{"formula": "SrNi₂(PO₄)₂·2H₂O", "sg": "C2/m, #12", "xc": "r2SCAN+U", "effective mass of holes in the b direction [m_e]": 3.1, "hole effective mass along a direction 14° from [101̄] [m_e]": 4.5, "hole effective mass along a direction 2° from [101] [m_e]": 8.7}
{"formula": "SrN₂O₆(110) [Pa3̄]/AlAs(110) [F4̄3m], fit 2", "xc": "r2SCAN+rVV10", "interface separation energy [J m⁻²]": 0.517, "shortest distance across the interface [Å]": 1.92, "interface dipole [eV]": -1.31}
{"formula": "Bi₂SeS₂", "sg": "Immm, #71", "xc": "r2SCAN + SOC", "remark": "The undoped crystal's own electrons and holes change the coefficient by 10 μV/K or more up to 10¹⁹ per cm³ at 600 K and up to 10²⁰ at 900 K, and the second set's often at heavier doping and lower temperature too. Those values, of which some even have their sign reversed, hang on the gap, and on giving electrons and holes the same relaxation time. r2SCAN usually makes a gap too narrow. HSE06 gives these bands a gap of 0.41 eV", "a-axis Seebeck coefficient α_a (undoped, T = 300 K) [μV K⁻¹]": -262, "a-axis Seebeck coefficient α_a (undoped, T = 600 K) [μV K⁻¹]": -263, "a-axis Seebeck coefficient α_a (undoped, T = 900 K) [μV K⁻¹]": -217, "intrinsic Seebeck coefficient along the b axis at room temperature [μV K⁻¹]": 89, "intrinsic Seebeck coefficient along the b axis at 600 K [μV K⁻¹]": 75, "intrinsic Seebeck coefficient along the b axis at 900 K [μV K⁻¹]": 41}
{"formula": "Tl₄MnI₇", "sg": "P2₁/m, #11", "xc": "r2SCAN+U+rVV10", "J_s [T]": 0.12, "spin polarization at the Fermi level [%]": 3}
{"formula": "ZrAgGe₂", "sg": "P4/nmm, #129", "xc": "DFT-r2SCAN", "ΔE_f [eV atom⁻¹]": -0.39}
{"formula": "Ca3W2N6", "sg": "I4/mmm", "case": "-1% biaxial strain in the (001) plane", "xc": "SCAN", "density of states within about 0.4 eV of the Fermi energy [states/eV per atom]": 0.085}
{"formula": "Li2W2O7", "sg": "P-1", "case": "holes", "xc": "HSE06 + SOC", "remark": "The holes are so heavy that they may hop rather than move in bands, which the calculation assumes", "900 K Seebeck coefficient when doped to 1e+18 carriers per cubic centimeter [μV K⁻¹]": 837, "900 K Seebeck coefficient when doped to 1e+19 carriers per cubic centimeter [μV K⁻¹]": 639, "900 K Seebeck coefficient when doped to 1e+20 carriers per cubic centimeter [μV K⁻¹]": 440, "900 K Seebeck coefficient when doped to 1e+21 carriers per cubic centimeter [μV K⁻¹]": 242}
{"formula": "NiSbSe", "sg": "Pmn2₁, #31", "xc": "DFT (LDA)", "density of states within about 0.2 eV of the Fermi energy [states/eV per atom]": 0.555}
{"formula": "Rb₂CuAuC₄", "sg": "Pmmm, #47", "xc": "AM05", "ΔE_f [eV atom⁻¹]": 0.30}
{"formula": "Hf2AgAs4", "sg": "P-4m2", "xc": "PET-MAD-S 1.6 (machine-learned potential)", "remark": "without LO-TO splitting", "highest phonon wavenumber at q = 0 (without LO–TO splitting) [cm⁻¹]": 243}
{"formula": "Cr2Si2O7", "sg": "C2/m", "xc": "PBEsol+DMFT", "remark": "not the ground state", "long-time d-shell moment in the paramagnet (maximum over sites) [Bohr magnetons]": 2.951, "largest instantaneous d-shell moment m_inst [Bohr magnetons]": 3.075}
{"formula": "K₂CuVS₄", "sg": "Fddd, #70", "case": "As at the S position, 1 in 16", "xc": "DFT-HSE06", "substitution energy E_sub [eV]": 2.29}
{"formula": "Y₃Mg₃CuAuAl", "sg": "P6̄, #174", "xc": "DFT-r2SCAN", "volume-normalized absorption cross section of a small nanosphere in water (400–700 nm) [μm²/μm³]": 23, "volume-normalized absorption cross section of a small nanosphere in water (700–1350 nm) [μm²/μm³]": 5.1}
{"formula": "C12H24MnN10O10", "sg": "P-1", "xc": "r2SCAN+rVV10", "valence band edge splitting ΔE_v between spin channels [eV]": 1.70, "conduction band edge splitting ΔE_c between spin channels [eV]": 0.00}
{"formula": "Zn3Al4Cr2O12", "sg": "C2/m", "xc": "r2SCAN+U shifted to the HSE06 gap", "refractive index for 589 nm light polarised parallel to the b-axis": 1.85, "refractive index (589 nm, 29° from c)": 1.86, "refractive index at 589 nm for light polarized at 54° to a": 1.90}
{"formula": "niobium(IV) selenide", "sg": "P6₃/mmc, #194", "xc": "DFT-HSE06", "calculated monolayer band gap [eV]": 0.50}